First-principles data

crystal	space group	system	theory	remark	result
rhombohedral OP₃Se₄Y₈	R3̄m, #166	-	r2SCAN	-	EFG Vzz (P) -0.72 ×10²¹ V/m²; P quadrupolar asymmetry parameter ηQ 0.88; EFG Vzz (O) 0.60 ×10²¹ V/m²; O quadrupolar asymmetry parameter ηQ 0.00; O NQCC (absolute value) 0.371 MHz; highest NQR transition frequency for O 0.111 MHz
tetragonal CrO₆PtSb	P4₂nm, #102	evaluated at temperature T = 600 K	r²SCAN+U	-	lattice thermal conductivity 14 W/(m K); κL (isotopically pure) 14 W/(m K); lattice thermal conductivity κL for 100 nm grains 9.2 W/(m K); lattice thermal diffusivity 4.1 mm²/s; CV per unit volume 3.46 MJ/(m³ K); heat-capacity-weighted anharmonic phonon linewidth as a percentage of frequency 1.3
BiSb3S6	P21/m	(001) surface, ending in S over S and Sb, from the bulk band edges	HSE06	-	surface ionization potential 6.34 eV
ZnZrWO6	Pbcn	-	r²SCANh	-	magnetic moment 0.00 μB/atom
orthorhombic KTaO₃ (potassium tantalum oxide)	Pnma, #62	(001)-oriented surface	r2SCAN	perhaps lowered by a distortion	surface energy γ 0.34 J m⁻²
CsBiO3	R-3	-	r²SCAN shifted to the HSE06 gap	-	n(0) 1.98; ε∞ 3.92; n at 589 nm 2.10; long-wavelength Δn 0.054; Δn at 589 nm 0.085; photon energy at which the direct absorption coefficient reaches 1 μm⁻¹ 2.70 eV
orthorhombic Ca₂MgAs₂ (calcium magnesium arsenide)	Cmc2₁, #36	O_{As}, 4a site, fractional coordinates 0, 0.18, 0.75, growth limit where the defect forms most readily	r²SCAN+rVV10 with HSE06 band edges	-	defect formation energy with EF halfway between the VBM and CBM 1.65 eV
rhombohedral Mg₄ZnSe₅ (magnesium zinc selenide)	R3m, #160	Li_{Zn}	r²SCAN+rVV10 with HSE06 band edges	further charges may be stable	ZPL energy for electron capture by the 0 charge state 2.20 eV; relaxation energy for electron capture in charge state 0 0.67 eV; average vibrational quantum for electron capture by a centre of charge 0 23 meV; HR factor S, lower limit (e⁻ capture, charge state 0) 28.9; classical CC-diagram barrier to nonradiative electron trapping by a defect of charge 0 0.88 eV; PL peak position for radiative electron capture by the 0 charge state 1.53 eV
Mg2HgSe3	Cc	interstitial H, in the growth that favours it most	r²SCAN+rVV10 with HSE06 band edges	-	defect formation energy with EF halfway between the VBM and CBM 1.23 eV
NaCd2F5	Cmcm	-	r2SCAN	-	conduction-band density-of-states effective mass 0.54 mₑ; 300 K effective density of conduction-band states NC 1e+19 cm⁻³; energy separation to the next conduction band 1.18 eV; effective hole mass 3.7 mₑ; effective hole mass for density of states calculations 7.5 mₑ; effective density of states in the valence band at 300 K 5.2e+20 cm⁻³
orthorhombic intermetallic La₂Au₃	Cmcm, #63	-	r2SCAN	-	second-order elastic constant C44 6.5 GPa; second-order elastic constant C55 26.0 GPa; second-order elastic constant C66 6.4 GPa
monoclinic InMoO₃ (indium molybdenum oxide)	C2/m, #12	-	r2SCAN	-	mass density 5.37 g/cc; decomposition energy ΔEd (compound minus competing phases) 64 meV/atom; cohesion energy 5.13 eV/atom